Calculated properties

r²SCAN+U run on Sr2NiO3Cl in P4/nmm finished: plasma frequency = 1.24 eV, rms Fermi velocity ⟨v_F²⟩^(1/2) = 2.23 ×10⁵ m/s, electrical resistivity times electron MFP = 79.4 ×10⁻¹⁶ Ω m², lowest Drude plasma frequency = 0.15 eV, largest principal value of ωp = 1.51 eV, resistivity × MFP along the best axis = 53.4 ×10⁻¹⁶ Ω m²
r²SCAN+rVV10 run on orthorhombic TiNiAl₂ intermetallic in #63 (remark: doubtful: the average over energy may be far from the value at the Fermi level itself, and can even change the other way) finished: DOS within ~0.2 eV of EF = 0.514 states/eV per atom
r2SCAN run on MgGaAlGe in Pm finished: L* = 90, a* value = -1, CIE b* = -1, C* = 1
HSE06 run on Ba3ZrTi2O9 in Pmm2 finished: calculated minimum direct band gap = 4.008 eV
r2SCAN run on tetragonal hafnium cobalt silicide (HfCo₄Si₂) in #136 finished: absolute local spin moment on Co including SOC = 1.45 Bohr magnetons, net spin magnetic moment including spin–orbit interaction = 5.39 μB per formula unit
r2SCAN run on trigonal gadolinium magnesium copper arsenide (GdMgCuAs₂) in #156 finished: mh (∥ ab) = 0.30 m_0, hole eff. mass (c direction) = 0.84 m_0
r²SCAN + SOC run on tetragonal VCrGa intermetallic in #107 finished: V orbital moment for magnetization along the c axis = -0.020 Bohr magnetons, orbital magnetic moment of vanadium with spins along the a axis = -0.019 Bohr magnetons
r2SCAN run on tetragonal Ta₇Mo₅ intermetallic in #123, (112) surface plane finished: surface energy per unit area = 2.99 J/m2
r2SCAN run on cubic Cu₂TiGa intermetallic in #216 finished: reflectance dip wavelength = 470 nm, reflectivity at the dip = 35 %
HSEsol run on cubic cesium silver bismuth bromide (Cs₂AgBiBr₆) in #225 finished: cell volume per atom = 35.1 Å³ per atom
r²SCAN+rVV10 run on monoclinic barium palladium nitride (Ba₆PdN) in #12 finished: worst-axis ρ0λ = 74.4 ×10⁻¹⁶ Ω m², current spin polarisation P = 32 %
r2SCAN run on tetragonal indium gallium nitride (InGa₂N₃) in #119, +1.5% uniaxial strain along [001] finished: ΔE vs. the undeformed cell = 1.310 meV per atom, σ (uniaxial, tension positive) = 2.317 GPa
PBEsol run on Zr2FeIn, (110) film, about 9 Å thick (on the ordered crystal's own axes), with Al for the outermost In finished: average distance from each atom to its closest neighbor = 2.662 Å, height difference Δz between the highest and lowest atoms = 6.593 Å, shortest interatomic distance between a substituted site and the remainder of the film = 3.005 Å
r2SCAN run on orthorhombic Ba₃Pd₃In intermetallic in #63, (001) surface plane, BaPd termination above Ba and, on the other side, Ba termination above Pd finished: avg. surface energy γs = 0.49 J/m2, mean direction-averaged surface stress (tensile positive) = 0.5 N/m
HSE06 run on chalcopyrite CdGeAs₂ in #122, 3d5/2 core orbital of germanium finished: binding energy relative to the valence band maximum = 29.39 eV
HSE06 run on trigonal aluminum vanadium oxide (Al₄V₂O₉) in #165, (0001) surface plane, Al termination above 3 O and Al, from the bulk band edges finished: E_vac − E_VBM = 5.61 eV
r2SCAN run on CsKGe2P2 in P3m1 finished: cell volume per atom = 27.0 Å³ per atom
r2SCAN run on orthorhombic ScPdAl intermetallic in #62 finished: density of states at the Fermi level = 0.45 per eV per atom
SCAN+rVV10 run on ThTeF2 in Pmmn finished: calculated minimum direct band gap = 1.637 eV
HSEsol run on lacunar spinel GaNb₄S₈ finished: μ_spin(Nb) = 0.00 Bohr magnetons
r2SCAN run on rhombohedral PbSi₃CGe₃ in #160 finished: cell volume per atom = 20.6 Å³ per atom
r²SCAN+rVV10 run on Ba2ZnSe3 in Pnma finished: magnetic moment = 0.00 μB/atom
r2SCAN run on ScNbSb in Pnma finished: Sb 5p orbital occupancy per atom = 3.7, occupied Sb 5p band center relative to the Fermi level = -3.62 eV
r2SCAN run on Ti3SnN2 in P63/mmc finished: heat of formation = -1.40 eV per atom
r²SCAN+rVV10 run on Pm-3n W(100) on Pmc21 ScAlN2(010) [wurtzite (10-10)] finished: shortest interatomic distance across the interface = 1.93 Å, interface dipole = 2.25 eV
r²SCAN+U run on monoclinic Ni₁₆CrSi₇O₃₂ in #8 finished: max. atomic moment = 1.72 Bohr magnetons, spontaneous magnetization = 0.00 T, FM stabilisation energy against the most favourable competing order = -11 meV per magnetic atom
r2SCAN run on monoclinic lithium holmium bismuth sulfide (Li₂HoBiS₄) in #10 finished: electron effective mass along the b axis = 0.22 m_0, electron effective mass along the c axis = 0.46 m_0, conduction-band effective mass along the bc-plane normal = 21 m_0
r2SCAN run on BaCu2Se2 in I4/mmm finished: Cu NQCC (absolute value) = 1.32 MHz, highest NQR transition frequency for Cu = 0.662 MHz, Vzz at the Se nucleus = 0.45 ×10²¹ V/m², EFG asymmetry parameter η at the Se site = 0.00
r²SCAN+rVV10 with HSE06 band edges run on PtSSe on GaSe finished: CBO (PtSSe relative to GaSe) = -0.510 eV
r2SCAN run on rhombohedral strontium gold germanide (SrAu₆Ge₃) in #146 finished: reflectance dip wavelength = 670 nm, reflectivity at the dip = 55 %
r²SCAN+U run on Ca4MgO5 in Pmn21, no spin finished: theoretical density = 3.35 g/cm³
r2SCAN run on monoclinic scandium hafnium nitride (ScHf₃N₄) in #12, (201) surface plane finished: surface energy per unit area = 2.06 J/m2